When Ti$_3$W (space group P2$_1$/m, monoclinic) is calculated with DFT (r2SCAN), the volume of the unit cell (8 atoms) is 134.5 Å³ and the volume per atom is 16.81 Å³. When Sc$_5$Pb$_3$ (space group P6$_3$/mcm, hexagonal) is calculated with PET-OMat (a learned potential that was trained on PBE), at its own relaxed structure and not DFT's, the volume of the unit cell (16 atoms) is 393.9 Å³. We ran DFT (r2SCAN) on Au$_7$AgPdSn$_3$ (space group Imm2, orthorhombic) and found that its unit cell volume is 446.3 Å³ and its number of atoms in the cell is 24. We ran hybrid DFT (HSE06) on TiV3O6 (space group R3) and found that its cell volume V (hexagonal axes, Z = 3) is 306.0 Å³. When Rb$_3$NbSe$_3$Te (space group R3m, rhombohedral) is calculated with DFT (r2SCAN), the unit cell volume (hexagonal axes, Z = 3) is 909.6 Å³. We ran r²SCAN+rVV10 on RhO(OH) (space group Pmn21) and found that its cell volume (16 atoms) is 130.2 Å³. We ran r²SCAN+rVV10 on Pb$_3$Cl$_4$Br$_2$ (space group P$\bar{3}$m1, trigonal) and found that its volume of the conventional unit cell (9 atoms) is 267.5 Å³. When tetragonal lead(II) oxide is calculated with rVV10, the volume of the conventional unit cell (Z = 2) is 83.12 Å³. When CsCu$_2$Cl$_2$I (space group P2$_1$/m, monoclinic) is calculated with DFT (r2SCAN), the volume of the unit cell is 348.4 Å³ and the number of formula units Z is 2. When KYS$_2$ (space group P$\bar{3}$m1, trigonal) is calculated with PET-OMAD-S+D3(BJ) (machine-learned potential), the cell volume is 97.26 Å³ and the number of formula units Z is 1. When TaMo$_3$ (space group Cmmm, orthorhombic) is calculated with DFT (LDA), the cell volume V (8 atoms) is 124.2 Å³ and the volume per atom is 15.52 Å³. When SrMg$_4$InPd$_2$ (space group Immm, orthorhombic) is calculated with SevenNet-0 (machine-learned potential), the cell volume (Z = 2) is 369.5 Å³.